* LaPt in Cmcm: revPBE+D3 unit cell volume 193.4 Å³, number of formula units Z 4, volume per atom 24.18 Å³